Calculated properties

K2Al(SO4)F3 (space group Pbcn) by DFT (r2SCAN) => single-axis rms displacement u_rms (K, 298 K) 0.142 Å, single-axis rms displacement u_rms (Al, 298 K) 0.091 Å, single-axis rms displacement u_rms (S, 298 K) 0.099 Å, single-axis rms displacement u_rms (O, 298 K) 0.127 Å, single-axis rms displacement u_rms (F, 298 K) 0.117 Å
ordered CdTe₀.₇₅Se₀.₂₅ (space group No. 215) by r2SCAN+rVV10 => single-axis rms displacement u_rms (Cd, 298 K) 0.154 Å, single-axis rms displacement u_rms (Te, 298 K) 0.133 Å, single-axis rms displacement u_rms (Se, 298 K) 0.132 Å